Simulation summary

Formula  Space group  System  Method  Remark  Surface electron affinity (semilocal DFT) [eV]  Surface semilocal ionization energy [eV]
zinc-blende MgTe  -  (110) face  r2SCAN+rVV10  -  3.02  6.11
zircon-type YAsO4  -  (100) face  r2SCAN+rVV10  -  3.35  8.20
cubic Al6Ca4O13  I-43m, cubic  (110) face  r2SCAN  a learned potential puts a cut that couldn't be used 1.15 J/m² lower  2.65  7.17
cubic SnCaF6  Fm-3m, cubic  (100) face  r2SCAN+rVV10  -  3.81  10.46
skippenite (Bi2TeSe2)  R-3m, rhombohedral  (0001) face  r2SCAN+rVV10  -  4.62  5.47
orthorhombic MgB4  Pnma, orthorhombic  (210) face  r2SCAN+rVV10  about 1.6 eV less on a face of like energy  3.38  3.82
Ca3TeO6  P21/c  (001) surface  r2SCAN  from the mean of two faces 0.9 eV apart; about 1.5 eV less on a face of like energy  1.46  5.81
PrScO3  Pnma  (100) surface  r2SCAN  4f levels left out  1.46  6.36